{"formula": "FrCuCmS3", "sg": "Cmcm", "xc": "hybrid DFT (HSE06)", "calculated bandgap Eg for a single spin orientation [eV]": 3.97}
{"formula": "B2 AlIr", "xc": "DFT (r2SCAN)", "average volume per atom [Å³/atom]": 13}
{"formula": "monoclinic Ga2S3", "sg": "Cc", "xc": "DFT (r2SCAN)", "εs": 9, "measured": "Ga2S3 (γ, F-43m): static permittivity = 7.5 (298 K, infrared reflectivity)"}
{"formula": "Mo2SSeTe2", "sg": "R3m", "case": "-2.4% biaxial strain in the (0001) plane", "xc": "rVV10", "remark": "doubtful: two programs disagree under rVV10", "energy difference ΔE with respect to the unstrained lattice [meV/atom]": 14.83}
{"formula": "CrS6Tl2U2", "sg": "C2/m", "xc": "r2SCAN+rVV10", "Js [T]": 0.32, "P(EF) [%]": 100}
{"formula": "ordered SrI0.5Br1.5", "sg": "P-4m2", "xc": "MACE-MPA-0 (machine-learned potential)", "remark": "without LO-TO splitting", "highest phonon wavenumber at q = 0 (without LO–TO splitting) [1/cm]": 130}
{"formula": "Ni2Sn2Y3", "sg": "Immm", "xc": "DFT (r2SCAN)", "N(EF) [per eV per atom]": 0.46}
{"formula": "Ag2Mg5Ni", "sg": "Pbam", "xc": "DFT (r2SCAN)", "⟨V_Bader⟩(Mg) [Å3]": 7.0, "⟨V_Bader⟩(Ni) [Å3]": 34.3, "⟨V_Bader⟩(Ag) [Å3]": 36.7}